DFT results

DFT (r2SCAN) run on Ca3MnGe4As2 in P-3m1 finished: bulk modulus = 53 GPa
DFT-PBEsol run on CaHe2ZrF6 in Fm-3m finished: bulk modulus = 59 GPa
DFT (r2SCAN) run on Y2NiSn6 in Cmmm finished: bulk modulus = 69 GPa
DFT (r2SCAN) run on inverse perovskite Ba3SiO finished: bulk modulus = 41 GPa
r2SCAN+D3(BJ) run on sulfur in I4/mmm finished: bulk modulus = 27 GPa; vs experiment: S (Fddd): bulk modulus 7.8 GPa (298 K)
DFT (r2SCAN) run on Zr3RhC in Cmcm finished: bulk modulus = 157 GPa
DFT (r2SCAN) run on Pt2ThSe4 in I4_1/a finished: bulk modulus = 92 GPa
DFT (r2SCAN) run on In5S7 in C2/m finished: bulk modulus = 44 GPa